We ran PBEsol on BaInSiH in P3m1, #156 and found that its lowest optical phonon at the zone centre (negative if imaginary) is 100.5 cm⁻¹.
When ordered Hf0.5Zr1.5C in P-3m1, #164 is calculated with r2SCAN, the resistivity times mean free path along worst axis is 30.0 ×10⁻¹⁶ Ω m².
When PbAl(OH)2F3 in P-1, #2 is calculated with r²SCAN+rVV10, the rms displacement along one axis at 0 K (Pb) is 0.036 Å, the rms displacement along one axis at 0 K (Al) is 0.046 Å, the rms displacement along one axis at 0 K (O) is 0.057 Å, the rms displacement along one axis at 0 K (H) is 0.127 Å and the rms displacement along one axis at 0 K (F) is 0.065 Å.
We ran PBEsol on a neutral Al vacancy (site 1 of 6) in PtNi2Cu3Al6 in P4mm (48-atom cell) and found that its density of states within about 0.4 eV of the Fermi level is 0.303 states/eV per atom.
When La2Zn5In3 in Ibam, #72 is calculated with r2SCAN, the nearest neighbours (Zn–Zn) is 2.53 Å, the nearest neighbours (Zn–In) is 2.60 Å and the nearest neighbours (La–Zn) is 3.30 Å.
We ran r²SCAN shifted to the HSE06 gap on PtSnTe in P213, #198 and found that its direct absorption at 589 nm is 51 per μm and its efficiency of an ideal solar cell 0.5 μm thick by direct absorption is 2.9 %.
We ran r2SCAN on SrPd2Zn4 in P42/mnm, #136 and found that its states at the Fermi level per eV per atom of its element (Sr 4d) is 0.37, its states at the Fermi level per eV per atom of its element (Pd 4d) is 0.14 and its states at the Fermi level per eV per atom of its element (Zn 3d) is 0.006.
When AgCu2SbO4 in C2/c, #15 is calculated with r²SCAN+rVV10, the density is 6.46 g/cm³, the energy above competing phases is 139 meV/atom and the cohesive energy is 4.07 eV/atom.
When ferroelectric orthorhombic ZrO2 (110) with a Rb2S3 (100) overlayer is calculated with r²SCAN+rVV10, the work of separation is 0.74 J/m², the shortest distance across is 2.62 Å and the interface dipole is 1.15 eV.
When YNi2Al5 in I4/mmm, #139 is calculated with r2SCAN, the states at the Fermi level per eV per atom of its element (Y 4d) is 0.55, the states at the Fermi level per eV per atom of its element (Ni 3d) is 0.42 and the states at the Fermi level per eV per atom of its element (Al 3p) is 0.21.
We ran HSE06 on LaPtO4 in P-1 (on the lattice of LaNiO4) (remark: doubtful: the run may have ended in a false, metastable or unconverged electronic or spin state; without LO-TO splitting) and found that its highest zone-center phonon is 978 cm⁻¹.
We ran r2SCAN on Na5Sm4Si4O16F in I-4, #82 and found that its bulk modulus is 109 GPa.